NbTiB$_4$ in P6/mmm, spin-orbit: if heavy
functional: linear response in r2SCAN
electron-phonon coupling λ in r2SCAN, with any correction for spin-orbit coupling: 0.31